Computed values

Compound  Case  Method  E$_m$ (3D) [eV]
scheelite strontium tungsten oxide  $\mathrm{Sr_{i}}$ diffusion, ion charge: 2, path: the easiest that leads in all three directions  r2SCAN on a learned potential's paths  1.47